Simulation summary

With r2SCAN, we obtain for Ca$_{2}$TeF$_{2}$ (I4/mmm) an rms vibrational amplitude of calcium in the c direction at 298 K of 0.098 Å, a Ca RMS displacement ⊥ c at 298 K of 0.095 Å, an rms vibrational amplitude of tellurium in the c direction at 298 K of 0.103 Å, a Te RMS displacement ⊥ c at 298 K of 0.104 Å, an rms vibrational amplitude of fluorine in the c direction at 298 K of 0.104 Å and a F RMS displacement ⊥ c at 298 K of 0.097 Å.

Calculations on Ba2PtAuIn4 (Amm2) with r2SCAN yield a CIE L* of 78, a CIE 1976 a* coordinate of -1, a b* (CIELAB color) of 2 and a CIELAB chroma C* of 2.